Task: estimate the DFT (PBEsol) result for ordered AlP0.25As0.75 (P-43m).
Answer: unit-cell volume 178.2 Å³ and number of atoms in the cell 8

Q: What does SOGGA give for In4CN2O (I-42m)?
A: The unit-cell volume is 252.5 Å³, the number of formula units Z is 2 and the volume per atom is 15.78 Å³.

Q: What does r²SCANh give for Cr2VMoO8 (Cm)?
A: The unit-cell volume (Z = 2) is 247.0 Å³.

Task: estimate the r²SCAN+D4 result for Sb2Te3 (P4/nmm).
Answer: unit-cell volume (10 atoms) 307.3 Å³

Q: What does rev-vdW-DF2 give for S (Cmme)?
A: The unit-cell volume (8 atoms) is 192.1 Å³.

Q: What does DFT (PBEsol) give for KBaBiI6 (P312)?
A: The unit-cell volume (Z = 1) is 441.5 Å³ and the volume per atom is 49.06 Å³.

Q: What does r2SCAN meta-GGA give for Pt3P2 (C2/c)?
A: The unit-cell volume (20 atoms) is 313.0 Å³.

Task: estimate the PBE+D3(BJ) result for TaVMo2O11 (R3m).
Answer: unit-cell volume (hexagonal axes) 668.8 Å³ and number of atoms in the cell 45

Q: What does DFT (PBE) give for La2TlAlO6 (P4/mmm)?
A: The unit-cell volume is 135.9 Å³ and the number of formula units Z is 1.

Q: What does r2SCAN meta-GGA give for Nb (Pm-3n)?
A: The unit-cell volume (8 atoms) is 148.0 Å³.

Task: estimate the r2SCAN meta-GGA result for ZrVCu2Pb4 (P4mm).
Answer: unit-cell volume 170.9 Å³ and number of atoms in the cell 8

Q: What does HSE06 hybrid DFT give for Cs2Li2SeS (Pmma)?
A: The unit-cell volume is 333.4 Å³ and the number of formula units Z is 2.

Task: estimate the DFT-LDA result for MgZnAl4S8 (F-43m).
Answer: unit-cell volume 1013 Å³ and number of atoms in the cell 56

Task: estimate the r2SCAN meta-GGA result for Nd2O2Se (I4/mmm).
Answer: unit-cell volume 196.9 Å³ and number of formula units Z 2

Q: What does PET-OMat-S (machine-learned potential) give for AgAlTe2 (Pmn21)?
A: The unit-cell volume is 255.1 Å³, the number of formula units Z is 2 and the volume per atom is 31.88 Å³.

Task: estimate the r2SCAN meta-GGA result for Ti2Ni3Pd3 (P63/mmc).
Answer: unit-cell volume 211.4 Å³ and number of atoms in the cell 16

Q: What does SevenNet-0 (machine-learned potential) give for FeRuZn6 (Cmcm)?
A: The unit-cell volume is 439.5 Å³ and the number of formula units Z is 4.

Task: estimate the DFT (PBE) result for Ge3Si2C3 (P3m1).
Answer: unit-cell volume (8 atoms) 111.1 Å³

Q: What does r2SCAN meta-GGA give for Dy2Fe17C3 (R-3m)?
A: The unit-cell volume (hexagonal axes, 66 atoms) is 821.0 Å³.

Q: What does r2SCAN meta-GGA give for Hf6Zr8N19 (C2/m)?
A: The unit-cell volume is 887.7 Å³ and the number of formula units Z is 2.

Q: What does rVV10 give for Zr2SnS2Se4 (P3m1)?
A: The unit-cell volume is 227.9 Å³ and the number of atoms in the cell is 9.

Task: estimate the r2SCAN meta-GGA result for Lu6WS12 (R-3).
Answer: unit-cell volume (hexagonal axes, 57 atoms) 1265 Å³

Q: What does DFT (PBEsol) give for Sr3ZnN2O (P4/mmm)?
A: The unit-cell volume (Z = 1) is 126.5 Å³.

Q: What does r2SCAN meta-GGA give for Cu2InGaO4 (Pmma)?
A: The unit-cell volume (16 atoms) is 196.4 Å³ and the volume per atom is 12.27 Å³.